Sn4Al2Zr8NaN4 (Pm)
functional: r²SCAN
shear modulus G: 37 GPa
elastic modulus (E): 96 GPa

HfRb4O4 (P-1)
functional: r²SCAN
shear modulus G: 13 GPa
elastic modulus (E): 35 GPa

Y3Tl5 (Cmcm)
functional: r²SCAN
shear modulus G: 24.0 GPa
elastic modulus (E): 63.5 GPa
ν: 0.33
volumetric mass density: 10 g/cc
bulk modulus −V(∂P/∂V): 60.4 GPa
universal anisotropy factor AU: 0.25

MnGeB2O6 (R-3)
functional: r²SCAN+U
shear modulus G: 85.8 GPa
elastic modulus (E): 220 GPa
ν: 0.28
volumetric mass density: 4.42 g/cc
bulk modulus −V(∂P/∂V): 159 GPa
universal anisotropy factor AU: 1.2

ErS2 (P21/c)
functional: r²SCAN
shear modulus G: 50.8 GPa
elastic modulus (E): 128 GPa
ν: 0.26
volumetric mass density: 6.55 g/cc
bulk modulus −V(∂P/∂V): 89.3 GPa
universal anisotropy factor AU: 0.28

InSbSe3 (Pnma)
functional: r²SCAN+rVV10
shear modulus G: 14.3 GPa
elastic modulus (E): 37.1 GPa
ν: 0.30
volumetric mass density: 5.80 g/cc
bulk modulus −V(∂P/∂V): 28.2 GPa
universal anisotropy factor AU: 1.4
expt.: InSbSe3 (α, orthorhombic): density = 6.16 g/cm³

Ir9In5B4 (P-62m)
functional: r²SCAN
shear modulus G: 86.4 GPa
elastic modulus (E): 226 GPa
ν: 0.31
volumetric mass density: 13.9 g/cc
bulk modulus −V(∂P/∂V): 196 GPa
universal anisotropy factor AU: 0.31

ordered Ga0.5Al0.5N (P3m1)
functional: r²SCAN+rVV10
shear modulus G: 122 GPa
elastic modulus (E): 306 GPa

WHo6O12 (R-3)
functional: r²SCAN
shear modulus G: 76.2 GPa
elastic modulus (E): 198 GPa
ν: 0.30
volumetric mass density: 9.03 g/cc
bulk modulus −V(∂P/∂V): 164 GPa
universal anisotropy factor AU: 0.20

C17H21N (P-1)
functional: r²SCAN+rVV10
shear modulus G: 4.7 GPa
elastic modulus (E): 12.3 GPa
ν: 0.31
volumetric mass density: 1.25 g/cc
bulk modulus −V(∂P/∂V): 10.5 GPa
universal anisotropy factor AU: 4.3

AuPd2Fe (P4/mmm)
functional: r²SCAN
shear modulus G: 46.4 GPa
elastic modulus (E): 128 GPa
ν: 0.37
volumetric mass density: 12.8 g/cc
bulk modulus −V(∂P/∂V): 169 GPa
universal anisotropy factor AU: 1.7

PbSr3Se3S (Pm-3m)
functional: r²SCAN+rVV10
shear modulus G: 30 GPa
elastic modulus (E): 75 GPa

Pd2MgY2 (P4/mbm)
functional: r²SCAN
shear modulus G: 26.8 GPa
elastic modulus (E): 72.3 GPa
ν: 0.35
volumetric mass density: 6.19 g/cc
bulk modulus −V(∂P/∂V): 80.6 GPa
universal anisotropy factor AU: 0.56

MAX-phase GaMo2C
functional: r²SCAN
shear modulus G: 103 GPa
elastic modulus (E): 263 GPa

Fe2Li6O7 (P21212)
functional: r²SCAN+U
shear modulus G: 34 GPa
elastic modulus (E): 89 GPa

weberite-type TaSm3O7 (C2221)
functional: r²SCAN
shear modulus G: 82.1 GPa
elastic modulus (E): 207 GPa
ν: 0.26
volumetric mass density: 7.95 g/cc
bulk modulus −V(∂P/∂V): 139 GPa
universal anisotropy factor AU: 0.37